DFT results

SrCa$_{2}$N$_{2}$ (space group Pbcn), (001) slab by r2SCAN+U (remark: may be polar) -> surface energy 1.03 J/m²
Na$_{2}$ZrSnS$_{4}$ (space group P2/c) by r2SCAN+rVV10 -> net moment 0.00 μB per atom